## AsMg2N3 [No. 36], As self-interstitial, Δμ from equilibrium with the host's decomposition products
r²SCAN with HSE06 band edges results
remark: further charges may be stable
defect formation energy with E_F halfway between the VBM and CBM: 6.48 eV

## La2S5Sn [No. 55], La vacancy, optimal growth conditions for forming the defect
r²SCAN with HSE06 band edges results
defect formation energy with E_F halfway between the VBM and CBM: 1.43 eV

## AgGaTe3Zn [No. 8], Al dopant on a Zn site, optimal growth conditions for forming the defect
r²SCAN+rVV10 with HSE06 band edges results
defect formation energy with E_F halfway between the VBM and CBM: 0.48 eV

## skutterudite As3Co [No. 204], O dopant on an As site, optimal growth conditions for forming the defect
r²SCAN with HSE06 band edges results
remark: further charges may be stable
defect formation energy with E_F halfway between the VBM and CBM: 2.02 eV